## Tm2MgSe4 spinel
r2SCAN+rVV10 results
bulk-to-shear modulus ratio: 2.77
longitudinal sound velocity: 3.88 km s⁻¹
shear-wave speed c_s: 1.92 km s⁻¹
mean sound velocity v_m: 2.15 km s⁻¹
θ_D: 214 K
κ_L,min: 0.48 W/m·K

## MgHgSe2 (Cm)
r2SCAN+rVV10 results
bulk-to-shear modulus ratio: 2.51
longitudinal sound velocity: 3.42 km s⁻¹
shear-wave speed c_s: 1.74 km s⁻¹
mean sound velocity v_m: 1.95 km s⁻¹
θ_D: 199 K
κ_L,min: 0.45 W/m·K